Computed values

| crystal | symmetry | method | result |
|---|---|---|---|
| YTiNi2 | P4/mmm | DFT-r2SCAN | imaginary part of the dielectric constant due to interband transitions at 3 eV 17; imaginary part of the dielectric constant due to interband transitions at 5 eV 6.0 |
| zinc-blende BeTe | - | RPA@r2SCAN | ΔE_f -0.56 eV/atom |